Computed values

Q: What does r²SCAN give for CoPt4 (I4/m, no. 87)?
A: The μ_0M_s is 0.59 T and the spin polarisation P(EF) is -51 %.

Task: estimate the r2SCAN+U result for Sr2NiSbO6 (C2/m, no. 12).
Answer: μ_0M_s 0.095 T and spin polarisation P(EF) 99 %

Q: What does r²SCAN give for Rb3IrF7 (Cm)?
A: The μ_0M_s is 0.056 T.

Q: What does r²SCAN give for Ni2Pd9Zn (P4/mmm, no. 123)?
A: The μ_0M_s is 0.28 T.

Task: estimate the r²SCAN result for VPd15Bi4 (P4/mmm, no. 123).
Answer: μ_0M_s 0.086 T and spin polarisation P(EF) 10 %

Task: estimate the r2SCAN+rVV10 result for K2LiEuCl6 (Fm-3m, no. 225).
Answer: μ_0M_s 0.26 T

Q: What does r2SCAN+U give for NiV2O5 (P-1, no. 2)?
A: The μ_0M_s is 0.00 T and the energy of the lowest non-ferromagnetic order relative to the ferromagnetic state is -7 meV per magnetic atom.

Q: What does r2SCAN+U+rVV10 give for Rb3Tl3CrCl8 (C2/m, no. 12)?
A: The μ_0M_s is 0.091 T.

Q: What does r2SCAN+U give for CaLaNiO4 (I4mm, no. 107)?
A: The μ_0M_s is 0.13 T and the spin polarisation P(EF) is 100 %.

Task: estimate the r2SCAN+rVV10 result for C14H12CuN6O2S2 (P-1, no. 2).
Answer: μ_0M_s 0.028 T

Q: What does r²SCAN give for NaLi2SiF8 (P2/m, no. 10)?
A: The μ_0M_s is 0.091 T.

Q: What does r²SCAN give for Ti3Au2Al (P4/mmm, no. 123)?
A: The μ_0M_s is 0.096 T and the spin polarisation P(EF) is 12 %.

Task: estimate the r²SCAN result for La2Sc2Mg15 (R-3m).
Answer: μ_0M_s 0.037 T and spin polarisation P(EF) 7 %

Task: estimate the r2SCAN+U result for ZnVP2O7 (P-1, no. 2).
Answer: μ_0M_s 0.29 T

Task: estimate the r²SCAN result for Fe2Co2Ni3 (C2/m, no. 12).
Answer: μ_0M_s 1.73 T and spin polarisation P(EF) -68 %

Q: What does r²SCAN give for NaCuMnSe3 (P21/m)?
A: The μ_0M_s is 0.30 T and the spin polarisation P(EF) is 71 %.